Crystal & Space group & Theory & Mean electron effective mass [m_e] \\
\hline
thallium cadmium vanadium chloride (TlCdVCl6) & #15 & r2SCAN+U+rVV10 & 9.60 \\